Simulation summary

cristobalite silica in P4₁2₁2 was studied in DFT-LDA, where its volume of the unit cell (12 atoms) equals 166.0 Å³.
Within MACE-MPA-0 (machine-learned potential), linnaeite (tricobalt tetrasulfide) is found to have a unit cell volume of 800.2 Å³ and a number of formula units Z of 8.
Within r2SCAN+rVV10, WMoTeSe₂S in P3m1 is found to have a conventional cell volume (12 atoms) of 253.2 Å³ and a volume per atom of 21.10 Å³.
Within r2SCAN+rVV10, FrRbAg2Te2 in P-3m1 is found to have a conventional cell volume of 213.8 Å³ and a number of atoms in the cell of 6.
Within SevenNet-l3i5 (machine-learned potential), TiWO₅ in Amm2 is found to have a unit cell volume (14 atoms) of 187.9 Å³.
Al₅P₂Sb₃ in I4̄m2 was studied in GGA-PBEsol, where its unit-cell volume equals 507.3 Å³, its number of formula units Z equals 2 and its volume per atom equals 25.37 Å³.
RbKGeS₃ in C2/m was studied in r2SCAN+rVV10, where its unit cell volume equals 686.4 Å³ and its number of formula units Z equals 4.
In₂AlGaO₆ in Cm was studied in MACE-MPA-0+D3(BJ) (machine-learned potential), where its unit cell volume equals 239.0 Å³ and its number of formula units Z equals 2.
Ti₃Ru₂Ir in P4/mmm was studied in PET-MAD-S 1.6 (machine-learned potential), where its volume of the unit cell (6 atoms) equals 88.47 Å³.
Within HSE06+D3(BJ), Hf₃S₅Se in Cm is found to have a volume of the conventional unit cell (18 atoms) of 390.4 Å³.
MoNi₅Al₆ in P4/mmm was studied in r²SCAN, where its unit cell volume equals 147.5 Å³ and its number of atoms in the cell equals 12.
Within optB88-vdW, Lu₂SnSe in R3̄m (remark: doubtful: the cell isn't fully relaxed) is found to have a unit cell volume (hexagonal axes) of 308.3 Å³ and a number of atoms in the cell of 12.
Hf₃Co₄Si₄ in Immm was studied in GGA-PBEsol, where its unit cell volume equals 296.6 Å³, its number of atoms in the cell equals 22 and its volume per atom equals 13.48 Å³.
Ti2Ru3Ge in Cmmm was studied in r²SCAN, where its volume of the conventional unit cell (12 atoms) equals 168.5 Å³.
Zr₇NbC₄ in R3m was studied in GGA-PBE, where its volume of the unit cell (hexagonal axes) equals 608.9 Å³ and its number of atoms in the cell equals 36.
Within optB88-vdW, Ti₂WGe₂ in P4/mbm is found to have a volume of the unit cell (10 atoms) of 158.0 Å³ and a volume per atom of 15.80 Å³.
BiMgNi2O6 in R3 was studied in r2SCAN+U, where its volume of the conventional unit cell (hexagonal axes) equals 322.5 Å³, its number of atoms in the cell equals 30 and its volume per atom equals 10.75 Å³.
Within r2SCAN+rVV10, Sn₂Ge₂S₃Te in Pm is found to have a volume of the unit cell of 200.0 Å³ and a number of formula units Z of 1.
C₁₈H₁₆Cl₂N₄Pd in P1̄ was studied in r2SCAN+rVV10, where its conventional cell volume (Z = 1) equals 416.2 Å³.
Within r²SCAN, NbNiTl in F-43m is found to have a unit-cell volume (12 atoms) of 216.2 Å³ and a volume per atom of 18.02 Å³.
Ti₄CoAlN₂ in P6̄m2 was studied in PET-OMat-S (machine-learned potential), where its unit cell volume (Z = 1) equals 99.82 Å³.
Within SOGGA, CdHgZn₈Se₆Te₄ in C2 is found to have a unit cell volume of 1016 Å³ and a number of atoms in the cell of 40.
Li3AlO3 in C2221 was studied in r²SCAN, where its unit cell volume (Z = 4) equals 255.6 Å³.
Within r²SCAN, MnIr(CN)₃ in Cmcm is found to have a unit cell volume of 457.9 Å³ and a number of formula units Z of 4.
Within r²SCAN, YCuSeS in P3m1 is found to have a cell volume (4 atoms) of 85.84 Å³ and a volume per atom of 21.46 Å³.
Within rSCAN, SrCu in R3̄m is found to have a unit cell volume (hexagonal axes, 12 atoms) of 377.9 Å³ and a volume per atom of 31.49 Å³.
Within HSE06+D3, CsGe₂Br₅ in Cm is found to have a cell volume V (16 atoms) of 525.1 Å³.
Within rev-vdW-DF2, SbAl₃As₄ in P3m1 is found to have a cell volume (8 atoms) of 206.0 Å³.
PdCuSnBi in Pmm2 was studied in PET-OMat-S (machine-learned potential), where its volume of the unit cell (Z = 2) equals 171.3 Å³ and its volume per atom equals 21.41 Å³.
NbTe2Br6 in P-1 was studied in r2SCAN+rVV10, where its unit-cell volume equals 609.8 Å³, its number of formula units Z equals 2 and its volume per atom equals 33.88 Å³.
Within r2SCAN+rVV10, Ag₂BiGeO₅ in P1̄ is found to have a unit cell volume of 278.6 Å³ and a number of atoms in the cell of 18.
CaTi₂GeO₆ in Fm3̄m was studied in CHGNet 0.3.0 (machine-learned potential), where its volume of the unit cell equals 465.9 Å³, its number of formula units Z equals 4 and its volume per atom equals 11.65 Å³.